compound; space group; theory; formation energy [eV/atom]
La5Ni2Ag2In2 intermetallic; Pbam; DFT-PBE; -0.39